formula; symmetry; method; remark; maximum zone-center phonon frequency (no LO-TO splitting) [1/cm]
CoAgSb6; R-3; PET-OMat-S (machine-learned potential); without LO-TO splitting; 207